Task: estimate the r²SCAN result for Zr2V2FeCo [No. 38].
Answer: magnetic moment per formula unit 0.00 μB

Task: estimate the r²SCAN result for ZrWMnOs [No. 119].
Answer: magnetic moment per formula unit 0.00 μB